Computed values

Nb2Sb3Si (P-4m2) was studied in MS2, where its conventional cell volume equals 119.7 Å³ and its number of formula units Z equals 1.
Within DFT (r2SCAN), Ni3CuN (Pm-3m) is found to have a unit cell volume (5 atoms) of 50.70 Å³ and a volume per atom of 10.14 Å³.
Al2AsGa2P2Sb (Pmm2) was studied in hybrid DFT (HSE06), where its unit cell volume (8 atoms) equals 184.3 Å³.
Fr2Li2P2S6 (C2/m) was studied in r2SCAN+rVV10, where its unit cell volume equals 666.2 Å³ and its number of formula units Z equals 2.
C2H3ON5 (P21/m) was studied in r2SCAN+rVV10, where its volume of the unit cell equals 205.5 Å³, its number of formula units Z equals 2 and its volume per atom equals 9.340 Å³.
BiIn2O6Sb (R3) was studied in DFT-LDA, where its unit cell volume (hexagonal axes) equals 423.4 Å³, its number of atoms in the cell equals 30 and its volume per atom equals 14.11 Å³.
Within MS-PBEl, cubic stannic oxide (Pa-3) is found to have a unit cell volume (12 atoms) of 136.0 Å³ and a volume per atom of 11.33 Å³.
AlGa3Li8Rh4 (P-43m) was studied in SCAN+rVV10 (remark: doubtful: the cell isn't fully relaxed), where its cell volume V equals 204.9 Å³ and its number of formula units Z equals 1.
As4BiGa3In2 (I-4m2) was studied in DFT (PBEsol), where its unit-cell volume (20 atoms) equals 529.4 Å³.
MgPbS2 (P4/mmm) was studied in revPBE+D3(BJ), where its unit cell volume (Z = 1) equals 88.60 Å³.
Within r2SCAN+rVV10, HfPtSSe5Sn (P1) is found to have a conventional cell volume (9 atoms) of 222.5 Å³.
Se3Te (Cmmm) was studied in MACE-MPA-0 (machine-learned potential), where its unit-cell volume (Z = 2) equals 204.6 Å³.
Within vdW-DF3-opt1, Ge2IrSr (R-3m) is found to have a unit cell volume (hexagonal axes, Z = 3) of 248.5 Å³.
Within DFT (r2SCAN), Cu5S (C2/m) is found to have a unit cell volume (12 atoms) of 147.3 Å³.
AsBaGa (P3m1) was studied in r2SCAN+rVV10, where its unit cell volume equals 84.45 Å³ and its number of atoms in the cell equals 3.
As3Gd4NaS2 (R-3m) was studied in r2SCAN+rVV10, where its unit-cell volume (hexagonal axes) equals 1467 Å³, its number of formula units Z equals 6 and its volume per atom equals 24.45 Å³.
Within DFT (r2SCAN), Ga2GeNi2 (P-3m1) is found to have a volume of the unit cell of 137.5 Å³ and a number of atoms in the cell of 10.
Within PET-MAD-S 1.6 (machine-learned potential), Al5Ta (P-3m1) is found to have a cell volume of 196.4 Å³, a number of atoms in the cell of 12 and a volume per atom of 16.37 Å³.
Pb3SeSnTe3 (R3m) was studied in MACE-MPA-0 (machine-learned potential), where its cell volume (hexagonal axes, 24 atoms) equals 803.4 Å³.
Within DFT (r2SCAN), AgHg2InSe4 (Cm) is found to have a cell volume (16 atoms) of 462.2 Å³.
Within r2SCAN+rVV10, AlB2O12P3 (Cc) is found to have a unit-cell volume of 1021 Å³ and a number of formula units Z of 4.
InIr2Mg (Fm-3m) was studied in TM, where its unit cell volume (16 atoms) equals 249.4 Å³ and its volume per atom equals 15.58 Å³.
Li4Mn3O16Sn5 (Cm) was studied in r2SCAN+U, where its cell volume equals 637.3 Å³ and its number of formula units Z equals 2.
Within r2SCAN+rVV10, CuPtSe2 (P21/m) is found to have a unit cell volume of 1510 Å³, a number of formula units Z of 20 and a volume per atom of 18.87 Å³.
Within DFT (PBEsol), BaGe8Mg3O20 (Pm) is found to have a unit-cell volume (Z = 1) of 342.9 Å³ and a volume per atom of 10.72 Å³.
Within r2SCAN+rVV10, AuIrO4 (C2/m) is found to have a volume of the unit cell of 1393 Å³ and a number of atoms in the cell of 108.
GeHfRh (P-62m) was studied in SevenNet-l3i5 (machine-learned potential), where its conventional cell volume equals 149.9 Å³ and its number of formula units Z equals 3.
Within hybrid DFT (HSE06), Ag8In (I4/mmm) is found to have a cell volume (Z = 2) of 326.7 Å³.
AuGaSeTe (P-6m2) was studied in DFT-LDA, where its unit cell volume equals 214.0 Å³, its number of formula units Z equals 2 and its volume per atom equals 26.75 Å³.
tetragonal strontium hafnium oxide was studied in DFT (PBEsol), where its unit cell volume equals 268.8 Å³ and its number of atoms in the cell equals 20.
Within hybrid DFT (HSE06), Au2BaSeSiTe3 (Cm) is found to have a unit-cell volume (16 atoms) of 489.7 Å³.
Br2ClHRb4 (P2/m) was studied in DFT (PBEsol), where its volume of the unit cell (Z = 1) equals 285.9 Å³ and its volume per atom equals 35.73 Å³.